compound & symmetry & theory & remark & result \\
\hline
Ac$_3$ThRh$_4$ & Pmm2, orthorhombic & r²SCAN & - & magnetic moment 0.00 μB/formula unit \\
Ti3Ta & Fm-3m & r2SCAN+rVV10 & - & net magnetic moment 1.39 μB per formula unit \\
Zr$_3$Co$_4$Si$_4$ & I4/mmm, tetragonal & LDA & - & magnetic moment 0.00 μB/formula unit \\
Ag2(SO4)F & C2 & r2SCAN+rVV10 & - & total spin moment 0.00 μB per formula unit \\
V$_2$Te$_3$Se & C2/m, monoclinic & r2SCAN+rVV10 & - & total spin moment per formula unit 2.69 μB \\
Mn$_2$P$_3$O$_{10}$ & P2$_1$/m, monoclinic & PBE+U & - & net magnetisation per formula unit 9.0 μB \\
K$_2$Ce$_2$PuSe$_6$ & C2/m, monoclinic & r2SCAN+rVV10 & - & total magnetic moment 0.00 μB per formula unit \\
Ba2Ti2Ta3O9 & P4/mmm & r²SCAN & the magnetic order is undecided & total magnetic moment 0.31 μB/formula unit \\
LaAlS$_3$ & C2/c, monoclinic & r2SCAN+rVV10 & - & magnetic moment per formula unit 0.00 μB \\
Mn$_3$VCr$_3$Ru & Pmmm, orthorhombic & r²SCAN & doubtful; another spin order may be lower & total magnetic moment per formula unit 4.14 μB \\
zirconium oxide sulfide (ZrOS) & Pnma, orthorhombic & r2SCAN+rVV10 & - & total spin moment per formula unit 0.00 μB \\
NaCoFeF6 & P42nm & PBE+U & another spin order may be lower & magnetic moment 2.00 μB/formula unit \\